Calculated properties

Within r2SCAN+U, monoclinic KLiCeBr5 (space group C2/c) is found to have an electrons per atom (filled shells, K 3p) of 6.0, a band centre from the valence band top (filled shells, K 3p) of -13.09 eV, an electrons per atom (filled shells, Ce 5d) of 1.6, an electrons per atom (filled shells, Ce 4f) of 1.2, a band centre from the valence band top (filled shells, Ce 4f) of -0.13 eV and an electrons per atom (filled shells, Br 4p) of 5.5.
orthorhombic Rb2Al2Si3S10 (space group Fdd2) was studied in r2SCAN+rVV10, where its electrons per atom (filled shells, Rb 4p) equals 6.0, its band centre from the valence band top (filled shells, Rb 4p) equals -9.79 eV, its electrons per atom (filled shells, Al 3p) equals 1.6, its electrons per atom (filled shells, Si 3p) equals 2.2, its electrons per atom (filled shells, S 3p) equals 4.7 and its band centre from the valence band top (filled shells, S 3p) equals -2.11 eV.
orthorhombic LaYPdCu (space group Amm2) was studied in DFT-r2SCAN, where its electrons per atom (filled shells, Pd 4d) equals 9.2, its band centre from the Fermi level (filled shells, Pd 4d) equals -3.51 eV, its electrons per atom (filled shells, Cu 3d) equals 9.7 and its band centre from the Fermi level (filled shells, Cu 3d) equals -3.18 eV.
Within DFT-r2SCAN, Y5Ge6 (space group Cmmm) is found to have an electrons per atom (filled shells, Y 4d) of 2.2, a band centre from the Fermi level (filled shells, Y 4d) of -2.27 eV, an electrons per atom (filled shells, Ge 4s) of 1.3, a band centre from the Fermi level (filled shells, Ge 4s) of -9.01 eV, an electrons per atom (filled shells, Ge 4p) of 2.9 and a band centre from the Fermi level (filled shells, Ge 4p) of -3.12 eV.
tetragonal AgBiCu2F8 (space group I422) was studied in r2SCAN+U, where its electrons per atom (filled shells, Cu 3d) equals 9.1, its band centre from the valence band top (filled shells, Cu 3d) equals -3.93 eV, its electrons per atom (filled shells, F 2p) equals 5.7 and its band centre from the valence band top (filled shells, F 2p) equals -4.04 eV.
ScRuAl2 (space group P21/m) was studied in DFT-r2SCAN, where its electrons per atom (filled shells, Sc 3d) equals 1.8, its band centre from the Fermi level (filled shells, Sc 3d) equals -2.06 eV, its electrons per atom (filled shells, Ru 4d) equals 7.6, its band centre from the Fermi level (filled shells, Ru 4d) equals -2.39 eV, its electrons per atom (filled shells, Al 3p) equals 2.2 and its band centre from the Fermi level (filled shells, Al 3p) equals -3.10 eV.
trigonal ordered In0.5Ga0.5F3 (space group P-31c) was studied in DFT-r2SCAN, where its electrons per atom (filled shells, In 5s) equals 0.4, its band centre from the valence band top (filled shells, In 5s) equals -4.13 eV, its electrons per atom (filled shells, In 5p) equals 0.5, its band centre from the valence band top (filled shells, In 5p) equals -2.35 eV, its electrons per atom (filled shells, Ga 4s) equals 0.4 and its band centre from the valence band top (filled shells, Ga 4s) equals -4.82 eV.
monoclinic C20H12Cl2HgN2 (space group P2/c) was studied in r2SCAN+rVV10, where its electrons per atom (filled shells, N 2p) equals 3.6, its band centre from the valence band top (filled shells, N 2p) equals -4.51 eV, its electrons per atom (filled shells, H 1s) equals 0.7, its band centre from the valence band top (filled shells, H 1s) equals -6.17 eV, its electrons per atom (filled shells, Hg 5d) equals 9.9 and its band centre from the valence band top (filled shells, Hg 5d) equals -5.75 eV.
Within r2SCAN+rVV10, monoclinic AgSn5Te6 (space group C2/m) is found to have an electrons per atom (filled shells, Ag 4d) of 9.9, a band centre from the Fermi level (filled shells, Ag 4d) of -4.12 eV, an electrons per atom (filled shells, Sn 5s) of 1.8, a band centre from the Fermi level (filled shells, Sn 5s) of -6.29 eV, an electrons per atom (filled shells, Sn 5p) of 2.0 and an electrons per atom (filled shells, Te 5s) of 1.8.
orthorhombic K2S3O6 (space group Pnma) was studied in DFT-r2SCAN, where its electrons per atom (filled shells, K 3p) equals 6.0, its band centre from the valence band top (filled shells, K 3p) equals -11.79 eV, its electrons per atom (filled shells, S 3p) equals 2.4, its band centre from the valence band top (filled shells, S 3p) equals -4.25 eV, its electrons per atom (filled shells, O 2p) equals 4.9 and its band centre from the valence band top (filled shells, O 2p) equals -3.53 eV.
Within DFT-r2SCAN, orthorhombic Ba3Ga2Si3 (space group Cmcm) is found to have an electrons per atom (filled shells, Ba 5p) of 5.9, a band centre from the Fermi level (filled shells, Ba 5p) of -14.05 eV, an electrons per atom (filled shells, Ga 4s) of 1.2, a band centre from the Fermi level (filled shells, Ga 4s) of -6.96 eV, an electrons per atom (filled shells, Ga 4p) of 2.4 and a band centre from the Fermi level (filled shells, Ga 4p) of -3.68 eV.
Within DFT-r2SCAN, rhombohedral Pd3RhTe6 (space group R3) is found to have an electrons per atom (filled shells, Te 5p) of 4.1 and a band centre from the Fermi level (filled shells, Te 5p) of -3.42 eV.
Within r2SCAN+rVV10, monoclinic AgAuTe (space group C2/m) is found to have an electrons per atom (filled shells, Ag 4d) of 9.9, a band centre from the Fermi level (filled shells, Ag 4d) of -4.30 eV, an electrons per atom (filled shells, Au 5d) of 9.7, a band centre from the Fermi level (filled shells, Au 5d) of -4.10 eV, an electrons per atom (filled shells, Te 5s) of 1.9 and a band centre from the Fermi level (filled shells, Te 5s) of -11.43 eV.
Within DFT-r2SCAN, tetragonal Er5Au2Sb (space group I4/mcm) is found to have an electrons per atom (filled shells, Sb 5p) of 3.8 and a band centre from the Fermi level (filled shells, Sb 5p) of -3.10 eV.
Within r2SCAN+rVV10, monoclinic CsAlThSe4 (space group P21/m) is found to have an electrons per atom (filled shells, Se 4p) of 4.7 and a band centre from the valence band top (filled shells, Se 4p) of -1.97 eV.
triclinic CoMn2V3(PO4)6 (space group P1) was studied in r2SCAN+U, where its electrons per atom (filled shells, Co 3d) equals 7.1, its band centre from the valence band top (filled shells, Co 3d) equals -2.25 eV, its electrons per atom (filled shells, Mn 3d) equals 5.1, its band centre from the valence band top (filled shells, Mn 3d) equals -2.81 eV, its electrons per atom (filled shells, V 3d) equals 2.9 and its band centre from the valence band top (filled shells, V 3d) equals -4.13 eV.